Nb3Cs2F9 in C2/m; r²SCAN; energy above hull: 0.0 meV/atom; cohesive energy: 5.08 eV/atom; density: 4.31 g/cm³
AcTl2LiCl6 in P21/c; r2SCAN+rVV10; energy above hull: 86 meV/atom; cohesive energy: 3.83 eV/atom; density: 4.96 g/cm³; formation energy with spin-orbit coupling: -1.984 eV/atom
CeNaCsSe3 in P21/m; r2SCAN+rVV10; energy above hull: 90 meV/atom; cohesive energy: 4.01 eV/atom; density: 4.43 g/cm³
V5RbS8 in Cm; r²SCAN; energy above hull: 0.0 meV/atom; cohesive energy: 4.71 eV/atom; density: 3.81 g/cm³
C10H8ClNO in P-1; r2SCAN+rVV10; energy above hull: 257 meV/atom; cohesive energy: 5.11 eV/atom; density: 1.62 g/cm³
PuAgKBr5 in C2/c; r2SCAN+U; energy above hull: 40 meV/atom; density: 4.49 g/cm³
Ca2Rb2CsF7 in I4/mmm; r²SCAN; energy above hull: 4 meV/atom; cohesive energy: 4.62 eV/atom; density: 3.73 g/cm³
BaFrPSe4 in P21/m; r2SCAN+rVV10; energy above hull: 0.0 meV/atom; density: 5.05 g/cm³; formation energy with spin-orbit coupling: -1.245 eV/atom
Eu2CsCl5 in I4/mcm; r2SCAN+rVV10; energy above hull: 0.0 meV/atom; cohesive energy: 4.23 eV/atom; density: 4.41 g/cm³
PuCu2Cl6 in P21/c; r2SCAN+U+rVV10; energy above hull: 25 meV/atom; density: 4.50 g/cm³; formation energy with spin-orbit coupling: -1.474 eV/atom
Gd2CF2 in P-3m1; r²SCAN; energy above hull: 0.0 meV/atom; cohesive energy: 6.07 eV/atom; density: 7.84 g/cm³
Re2Mo2NiS8 in Imm2; r²SCAN; energy above hull: 23 meV/atom; cohesive energy: 4.95 eV/atom; density: 6.54 g/cm³; formation energy with spin-orbit coupling: -0.736 eV/atom
UNd2Ca3N6 in C2/m; r²SCAN (remark: 4f levels left out); energy above hull: 8 meV/atom; density: 6.42 g/cm³
La2Br5Cl in Pm; r2SCAN+rVV10; energy above hull: 4 meV/atom; cohesive energy: 4.54 eV/atom; density: 4.91 g/cm³
PuLa2O6 in Immm; r²SCAN; energy above hull: 55 meV/atom; cohesive energy: 6.44 eV/atom; density: 8.06 g/cm³; formation energy with spin-orbit coupling: -3.357 eV/atom
Ag2Ba5F12 in C2/m; r²SCAN; energy above hull: 97 meV/atom; cohesive energy: 4.84 eV/atom; density: 4.96 g/cm³
Pb4CaTe5 in I4/mmm; r2SCAN+rVV10; energy above hull: 6 meV/atom; cohesive energy: 3.48 eV/atom; density: 7.39 g/cm³; formation energy with spin-orbit coupling: -0.692 eV/atom
Cd2P6O17 in P21/c; r²SCAN; energy above hull: 2 meV/atom; cohesive energy: 4.99 eV/atom; density: 3.19 g/cm³
Re2CoBa4O12 in R-3m; r2SCAN+U; energy above hull: 0.0 meV/atom; density: 7.43 g/cm³; formation energy with spin-orbit coupling: -2.563 eV/atom
CaB2S4 in Pbcn; r²SCAN; energy above hull: 55 meV/atom; cohesive energy: 4.76 eV/atom; density: 2.20 g/cm³
RbNiRhBr6 in P312; r2SCAN+U+rVV10; energy above hull: 52 meV/atom; density: 4.31 g/cm³
SnTeSe in C2/m; r2SCAN+rVV10; energy above hull: 40 meV/atom; cohesive energy: 3.17 eV/atom; density: 6.09 g/cm³; formation energy with spin-orbit coupling: -0.278 eV/atom
NdCs3Sb2O6 in P-3m1; r²SCAN (remark: 4f levels left out); energy above hull: 0.0 meV/atom; density: 5.28 g/cm³; formation energy with spin-orbit coupling: -2.097 eV/atom
HoDyTl2Se4 in P2/m; r2SCAN+rVV10 (remark: 4f levels left out); energy above hull: 0.0 meV/atom; density: 7.73 g/cm³; formation energy with spin-orbit coupling: -1.572 eV/atom
TiTl3OF5 in P1; r²SCAN; energy above hull: 0.0 meV/atom; cohesive energy: 4.42 eV/atom; density: 7.00 g/cm³; formation energy with spin-orbit coupling: -2.546 eV/atom
C6H14N4S2 in P-1; r2SCAN+rVV10; energy above hull: 154 meV/atom; cohesive energy: 4.14 eV/atom; density: 1.32 g/cm³
C5H8Cl3GaN2 in C2/c; r2SCAN+rVV10; energy above hull: 182 meV/atom; cohesive energy: 4.27 eV/atom; density: 1.91 g/cm³
Cu6BiO8Br in Fm-3m; r2SCAN+U; energy above hull: 0.0 meV/atom; density: 6.69 g/cm³; formation energy with spin-orbit coupling: -0.870 eV/atom
KTlCu2Cl4 in I222; r2SCAN+rVV10; energy above hull: 37 meV/atom; cohesive energy: 3.27 eV/atom; density: 4.19 g/cm³; formation energy with spin-orbit coupling: -1.144 eV/atom
Al2MnTe4 in Fd-3m; r2SCAN+rVV10; energy above hull: 61 meV/atom; cohesive energy: 3.48 eV/atom; density: 5.26 g/cm³; formation energy with spin-orbit coupling: -0.479 eV/atom
Fr2NaGaF6 in R-3m; r²SCAN; energy above hull: 0.0 meV/atom; density: 6.14 g/cm³; formation energy with spin-orbit coupling: -3.030 eV/atom
U2YK3Se6 in C2/m; r2SCAN+rVV10; energy above hull: 4 meV/atom; cohesive energy: 4.71 eV/atom; density: 5.36 g/cm³; formation energy with spin-orbit coupling: -1.750 eV/atom